First-principles data

crystal; space group; theory; result
YNi2Ga; R-3m; hybrid DFT (HSE06); unit cell volume (hexagonal axes, Z = 3) 197.7 Å³
CoNi; R3̄m; hybrid DFT (HSE06); "unit cell volume (hexagonal axes) 71.08 Å³; number of formula units Z 3; volume per atom 11.85 Å³"
PtPb₄; Ccce; PET-MAD-S 1.6 (machine-learned potential); volume of the conventional unit cell (20 atoms) 563.1 Å³
MoTa₄NbC₆; P3m1; rSCAN; "cell volume V 131.8 Å³; number of formula units Z 1"